DFT results

- UFeB<sub>4</sub> in Pbam, orthorhombic: r²SCAN spontaneous magnetization 0.57 T, degree of spin polarisation at the Fermi energy 60 %
- N$_{3}$VZn$_{2}$ in No. 36: r²SCAN (remark: signs depend on the cell's orientation) second-order nonlinear coefficient d$_{33}$ 62.8 pm/V, second-order nonlinear coefficient d$_{31}$ -26.5 pm/V, second-order nonlinear coefficient d$_{32}$ -21.5 pm/V
- Ta3TeBr4Cl3 in P3m1: HSE06 theoretical VBM–CBM gap 1.55 eV
- HgMg2S2Se in R3m: r²SCAN theoretical min. direct gap 1.139 eV
- Cr2Rh2C in R-3m: r²SCAN formation energy -0.04 eV/atom
- Ni$_{4}$O$_{9}$P$_{2}$ in No. 14: HSE06 theoretical direct band gap 4.37 eV
- cubic yttrium oxide in No. 206, F$_\text{O}$-F$_\text{O}$ complex: HSE06 (remark: shallow levels aren't counted) most positive stable net charge 2 e, q$_{min}$ (most negative stable charge) -2 e
- As$_{2}$Ru$_{3}$Ti$_{2}$ in No. 160, mobile electrons: HSE06+SOC peak τ-scaled power factor σS²/τ at 300 K under the constraint abs(S) ≥ 100 μV K⁻¹ 16 ×10¹⁰ W/(m K² s)
- W2RhAl5 in P4/mmm, neutral Al vacancy (next to 8 Al and 4 W), 32-atom cell, from the pure elements: r²SCAN (remark: doubtful) formation energy E$_{f}$ 1.92 eV
- Ba$_{4}$Lu$_{6}$O$_{13}$ in No. 45: HSE06 theoretical direct band gap 3.79 eV
- HfFeNi4 in F-43m: r²SCAN shear modulus of elasticity 86 GPa
- CdCs$_{4}$Sn$_{2}$Zn in No. 12: r²SCAN shortest Zn–Sn bond length 2.60 Å, shortest Cd–Sn bond length 2.75 Å, shortest Cs–Cd bond length 3.97 Å
- BZr$_{2}$ in No. 160: r²SCAN bare conduction-electron plasma energy E$_{p}$ 3.28 eV, lowest bare plasma energy over all polarisations 1.82 eV, energy of the lowest-lying plasmon 17.82 eV, −Re(ε)/Im(ε) at a wavelength of 633 nm 0.21, percentage of solar radiation absorbed by an opaque slab 41 %, visible transmittance T$_{vis}$ at a film thickness of 10 nm 26 %
- Bi$_{3}$Li$_{12}$O$_{16}$Ta in No. 160: PBEsol average volume per atom 10.0 Å³ per atom
- FeLi$_{2}$O$_{8}$W$_{2}$ in No. 2: r2SCAN+U 3d orbital population per Fe atom (occupied states) 6.1, occupied Fe 3d band centre relative to the VBM -3.26 eV, 5d orbital population per W atom (occupied states) 3.0, occupied W 5d band centre relative to the VBM -5.82 eV, 2p orbital population per O atom (occupied states) 4.9, occupied O 2p band centre relative to the VBM -4.21 eV
- MoO$_{8}$TiY$_{2}$ in No. 82: r²SCAN 2p orbital population per O atom (occupied states) 4.8, occupied O 2p band centre relative to the VBM -2.31 eV
- AgMnO$_{8}$P$_{2}$ in No. 12: r²SCAN convex hull distance ΔE$_{hull}$ 18 meV atom⁻¹, crystal binding energy relative to isolated atoms 4.85 eV/atom, ρ 4.24 g/cm^3
- amorphous Zr2Al2O7, interstitial C: HSE06 (remark: this method failed its lab check; a learned potential made the glass) standard deviation of the (-2/-3) charge transition level above the VBM across sites 0.69 eV, standard deviation of the (-3/-4) charge transition level above the VBM across sites 0.85 eV, standard deviation of the (+4/+2) charge transition level above the VBM across sites 0.28 eV, standard deviation of the (+2/0) charge transition level above the VBM across sites 0.27 eV, standard deviation of the (0/-2) charge transition level above the VBM across sites 0.24 eV, standard deviation of the (-2/-4) charge transition level above the VBM across sites 0.61 eV
- H$_{2}$K$_{3}$NpO$_{6}$ in No. 56: r2SCAN shifted to the HSE06 gap zero-frequency electronic refractive index 1.74, high-frequency dielectric constant ε$_{∞}$ 3.04, refractive index at a wavelength of 589 nm 1.78, Δn (long-wavelength limit) 0.098, birefringence (λ = 589 nm) 0.104, Abbe number (ν$_{d}$) 29
- ferroelectric orthorhombic hafnium oxide, point defect Sr$_\text{Hf}$: HSE06 metastable E(-/0) - E$_{VBM}$ 1.29 eV, metastable E$_{CBM}$ - E(-/0) 4.79 eV, metastable E(2-/-) - E$_{VBM}$ 1.08 eV, metastable E$_{CBM}$ - E(2-/-) 5.01 eV
- CaLaNO in No. 51: r2SCAN+SOC E$_{g}$ (r2SCAN+SOC) 1.64 eV
- amorphous 69.4HfO$_{2}$·17.6Al$_{2}$O$_{3}$·12.9TiO$_{2}$: r2SCAN+rVV10 (remark: a learned potential made the glass) ε$_{∞}$ 4.01, static dielectric constant 16.6
- BaCr$_{2}$O$_{14}$P$_{4}$(01$\bar{1}$) surface in No. 2: r2SCAN+U γ$_{surf}$ 0.88 J m⁻²
- La3FeAlS7 in P63, at 300 K: r²SCAN κ$_{L}$ along a 0.77 W/(m K), lattice contribution to the b-axis thermal conductivity 0.77 W/(m K), lattice thermal conductivity along the c axis 1.3 W/(m K)